Within a learned potential, on a structure that it relaxed and DFT didn't, Ba2CuO3 in Immm (partner: Au(111)) is found to have a work of adhesion to Au(111) from a machine-learning potential (structure relaxed with the potential, not with DFT) of 0.83 J/m^2.